trigonal SrRhNpO6 in P-31c / DFT-r2SCAN / electrons per atom (filled shells, Rh 4d): 7.1 / band centre from the valence band top (filled shells, Rh 4d): -2.75 eV / electrons per atom (filled shells, Np 6d): 1.7 / band centre from the valence band top (filled shells, Np 6d): -4.72 eV / electrons per atom (filled shells, Np 5f): 3.5 / band centre from the valence band top (filled shells, Np 5f): -2.72 eV
monoclinic Ba6AuBi2I3 in C2/m / r²SCAN+rVV10 / electrons per atom (filled shells, Bi 6p): 5.0 / band centre from the valence band top (filled shells, Bi 6p): -1.62 eV / electrons per atom (filled shells, I 5p): 5.7 / band centre from the valence band top (filled shells, I 5p): -4.97 eV
cubic Pd7Te in Fm-3m / DFT-r2SCAN / electrons per atom (filled shells, Pd 4d): 9.3 / band centre from the Fermi level (filled shells, Pd 4d): -2.49 eV / electrons per atom (filled shells, Te 5s): 1.7 / band centre from the Fermi level (filled shells, Te 5s): -12.68 eV / electrons per atom (filled shells, Te 5p): 3.6 / band centre from the Fermi level (filled shells, Te 5p): -5.79 eV
tetragonal Y2Rh5Zn2Sb in P4/mbm / DFT-r2SCAN / electrons per atom (filled shells, Y 4d): 2.1 / band centre from the Fermi level (filled shells, Y 4d): -2.63 eV / electrons per atom (filled shells, Rh 4d): 8.6 / band centre from the Fermi level (filled shells, Rh 4d): -2.14 eV / electrons per atom (filled shells, Zn 3d): 9.9 / band centre from the Fermi level (filled shells, Zn 3d): -7.23 eV
NpBrCl2 in Cc / r²SCAN+U / electrons per atom (filled shells, Np 6d): 1.6 / electrons per atom (filled shells, Np 5f): 4.2 / band centre from the valence band top (filled shells, Np 5f): -0.57 eV / electrons per atom (filled shells, Br 4p): 5.3 / band centre from the valence band top (filled shells, Br 4p): -2.60 eV / electrons per atom (filled shells, Cl 3p): 5.4
rhombohedral MgNiGa4O8 in R3m / r²SCAN+U / electrons per atom (filled shells, Ni 3d): 8.2 / band centre from the valence band top (filled shells, Ni 3d): -2.21 eV / electrons per atom (filled shells, Ga 4s): 0.5 / band centre from the valence band top (filled shells, Ga 4s): -6.29 eV / electrons per atom (filled shells, Ga 4p): 0.7 / band centre from the valence band top (filled shells, Ga 4p): -4.30 eV
triclinic C6H6BBrO2 in P-1 / r²SCAN+rVV10 / electrons per atom (filled shells, O 2p): 4.9 / band centre from the valence band top (filled shells, O 2p): -4.70 eV / electrons per atom (filled shells, Br 4p): 5.0 / band centre from the valence band top (filled shells, Br 4p): -2.14 eV
orthorhombic SrInAlS4 in Cmcm / r²SCAN+rVV10 / electrons per atom (filled shells, In 5s): 0.9 / band centre from the valence band top (filled shells, In 5s): -6.17 eV / electrons per atom (filled shells, In 5p): 1.5 / electrons per atom (filled shells, Al 3p): 1.6 / electrons per atom (filled shells, S 3p): 4.9 / band centre from the valence band top (filled shells, S 3p): -2.11 eV
monoclinic KPd2Bi2 in C2/m / r²SCAN+rVV10 / electrons per atom (filled shells, K 3p): 6.0 / band centre from the Fermi level (filled shells, K 3p): -14.67 eV / electrons per atom (filled shells, Pd 4d): 9.4 / band centre from the Fermi level (filled shells, Pd 4d): -2.96 eV / electrons per atom (filled shells, Bi 6s): 1.8 / band centre from the Fermi level (filled shells, Bi 6s): -11.20 eV
Y3MgAg3In2 in Amm2 / DFT-r2SCAN / electrons per atom (filled shells, Y 4d): 2.1 / band centre from the Fermi level (filled shells, Y 4d): -1.83 eV / electrons per atom (filled shells, Ag 4d): 9.7 / band centre from the Fermi level (filled shells, Ag 4d): -5.37 eV / electrons per atom (filled shells, In 5s): 1.3 / band centre from the Fermi level (filled shells, In 5s): -5.81 eV
hexagonal ZrCu4Al in P6/mmm / DFT-r2SCAN / electrons per atom (filled shells, Zr 4d): 3.2 / band centre from the Fermi level (filled shells, Zr 4d): -2.25 eV / electrons per atom (filled shells, Cu 3d): 9.7 / band centre from the Fermi level (filled shells, Cu 3d): -3.28 eV / electrons per atom (filled shells, Al 3p): 2.8 / band centre from the Fermi level (filled shells, Al 3p): -3.43 eV
Sr2RhPd3As4 in P-4m2 / DFT-r2SCAN / electrons per atom (filled shells, As 4p): 3.8 / band centre from the Fermi level (filled shells, As 4p): -3.74 eV
BaPtCl6 in R-3m / r²SCAN+rVV10 / electrons per atom (filled shells, Ba 5p): 6.0 / band centre from the valence band top (filled shells, Ba 5p): -11.49 eV / electrons per atom (filled shells, Pt 5d): 8.0 / band centre from the valence band top (filled shells, Pt 5d): -3.55 eV / electrons per atom (filled shells, Cl 3p): 5.4 / band centre from the valence band top (filled shells, Cl 3p): -2.01 eV
NaInAs2O7 in C2/c / DFT-r2SCAN / electrons per atom (filled shells, As 4p): 1.2 / band centre from the valence band top (filled shells, As 4p): -4.46 eV / electrons per atom (filled shells, O 2p): 4.9 / band centre from the valence band top (filled shells, O 2p): -2.11 eV
hexagonal MgIrAl in P-62m / DFT-r2SCAN / electrons per atom (filled shells, Ir 5d): 8.5 / band centre from the Fermi level (filled shells, Ir 5d): -2.60 eV / electrons per atom (filled shells, Al 3p): 2.3 / band centre from the Fermi level (filled shells, Al 3p): -3.94 eV
trigonal NiAuSb2 in P-3m1 / DFT-r2SCAN / electrons per atom (filled shells, Sb 5p): 3.4 / band centre from the Fermi level (filled shells, Sb 5p): -3.83 eV
TaVIr2 in P4/mmm / DFT-r2SCAN / electrons per atom (filled shells, Ta 5d): 4.0 / band centre from the Fermi level (filled shells, Ta 5d): -2.93 eV / electrons per atom (filled shells, V 3d): 3.8 / band centre from the Fermi level (filled shells, V 3d): -2.52 eV / electrons per atom (filled shells, Ir 5d): 7.9 / band centre from the Fermi level (filled shells, Ir 5d): -3.61 eV
monoclinic Ca4Ni3(CN)2C in C2/m / DFT-r2SCAN / electrons per atom (filled shells, Ni 3d): 8.7 / band centre from the Fermi level (filled shells, Ni 3d): -2.53 eV / electrons per atom (filled shells, C 2p): 3.3 / band centre from the Fermi level (filled shells, C 2p): -5.36 eV / electrons per atom (filled shells, N 2p): 4.2 / band centre from the Fermi level (filled shells, N 2p): -6.05 eV
triclinic Ba4ZrN4 in P-1 / DFT-r2SCAN / electrons per atom (filled shells, Ba 5p): 5.9 / band centre from the valence band top (filled shells, Ba 5p): -12.65 eV / electrons per atom (filled shells, Zr 4d): 2.6 / band centre from the valence band top (filled shells, Zr 4d): -1.81 eV / electrons per atom (filled shells, N 2p): 4.5 / band centre from the valence band top (filled shells, N 2p): -1.22 eV
orthorhombic KAl2(PO4)2(OH)·4H2O in Pba2 / r²SCAN+rVV10 / electrons per atom (filled shells, P 3p): 1.1 / band centre from the valence band top (filled shells, P 3p): -4.78 eV / electrons per atom (filled shells, O 2p): 5.1 / band centre from the valence band top (filled shells, O 2p): -3.10 eV
Ba3Gd4O9 in R32 / DFT-r2SCAN / electrons per atom (filled shells, O 2p): 5.0 / band centre from the valence band top (filled shells, O 2p): -1.34 eV
rhombohedral Co5AlO8 in R-3m / r²SCAN+U / electrons per atom (filled shells, Co 3d): 7.2 / band centre from the valence band top (filled shells, Co 3d): -2.21 eV / electrons per atom (filled shells, Al 3p): 0.6 / band centre from the valence band top (filled shells, Al 3p): -4.92 eV / electrons per atom (filled shells, O 2p): 5.1 / band centre from the valence band top (filled shells, O 2p): -3.67 eV
Sc5HfCu6 in Cmmm / DFT-r2SCAN / electrons per atom (filled shells, Sc 3d): 1.9 / band centre from the Fermi level (filled shells, Sc 3d): -1.96 eV / electrons per atom (filled shells, Hf 5d): 3.4 / band centre from the Fermi level (filled shells, Hf 5d): -2.32 eV / electrons per atom (filled shells, Cu 3d): 9.7 / band centre from the Fermi level (filled shells, Cu 3d): -3.45 eV
rhombohedral CsTl2AcBr6 in R3 / r²SCAN+rVV10 / electrons per atom (filled shells, Cs 5p): 6.0 / band centre from the valence band top (filled shells, Cs 5p): -7.05 eV / electrons per atom (filled shells, Tl 6s): 2.0 / band centre from the valence band top (filled shells, Tl 6s): -3.32 eV / electrons per atom (filled shells, Tl 6p): 0.8 / electrons per atom (filled shells, Ac 6d): 1.6
Cr3Pt12In in P4/mmm / DFT-r2SCAN / electrons per atom (filled shells, Cr 3d): 4.9 / band centre from the Fermi level (filled shells, Cr 3d): -2.09 eV / electrons per atom (filled shells, Pt 5d): 9.0 / band centre from the Fermi level (filled shells, Pt 5d): -3.55 eV / electrons per atom (filled shells, In 5s): 1.1 / band centre from the Fermi level (filled shells, In 5s): -6.69 eV
Rb2UO2Se2 in C2/m / r²SCAN+rVV10 / electrons per atom (filled shells, Rb 4p): 6.0 / band centre from the valence band top (filled shells, Rb 4p): -9.80 eV / electrons per atom (filled shells, U 6d): 2.3 / band centre from the valence band top (filled shells, U 6d): -3.72 eV / electrons per atom (filled shells, U 5f): 2.7 / band centre from the valence band top (filled shells, U 5f): -2.24 eV
hexagonal Zr3PtCu2Al3 in P-62m / DFT-r2SCAN / electrons per atom (filled shells, Zr 4d): 3.1 / band centre from the Fermi level (filled shells, Zr 4d): -1.96 eV / electrons per atom (filled shells, Pt 5d): 8.9 / band centre from the Fermi level (filled shells, Pt 5d): -4.48 eV / electrons per atom (filled shells, Cu 3d): 9.6 / band centre from the Fermi level (filled shells, Cu 3d): -3.50 eV
CsC3ON3 in P21/c / DFT-r2SCAN / electrons per atom (filled shells, N 2p): 3.3 / band centre from the valence band top (filled shells, N 2p): -4.33 eV
AgVBr4 in C2/c / r²SCAN+U+rVV10 / electrons per atom (filled shells, Ag 4d): 9.9 / band centre from the valence band top (filled shells, Ag 4d): -2.27 eV / electrons per atom (filled shells, V 3d): 3.5 / band centre from the valence band top (filled shells, V 3d): -1.99 eV / electrons per atom (filled shells, Br 4p): 5.4 / band centre from the valence band top (filled shells, Br 4p): -2.55 eV
tetragonal LaGa4 in I4/mmm / DFT-r2SCAN / electrons per atom (filled shells, La 5d): 2.0 / band centre from the Fermi level (filled shells, La 5d): -3.03 eV / electrons per atom (filled shells, La 4f): 0.2 / band centre from the Fermi level (filled shells, La 4f): -1.48 eV / electrons per atom (filled shells, Ga 4s): 1.0 / band centre from the Fermi level (filled shells, Ga 4s): -7.00 eV
Sc6SiAs2S3 in C2/m / DFT-r2SCAN / electrons per atom (filled shells, As 4p): 4.1 / band centre from the Fermi level (filled shells, As 4p): -3.33 eV / electrons per atom (filled shells, S 3p): 4.8 / band centre from the Fermi level (filled shells, S 3p): -5.18 eV
monoclinic AuSBr in P21/c / r²SCAN+rVV10 / electrons per atom (filled shells, Au 5d): 9.2 / band centre from the valence band top (filled shells, Au 5d): -4.05 eV / electrons per atom (filled shells, S 3p): 4.4 / band centre from the valence band top (filled shells, S 3p): -3.16 eV / electrons per atom (filled shells, Br 4p): 5.4 / band centre from the valence band top (filled shells, Br 4p): -1.69 eV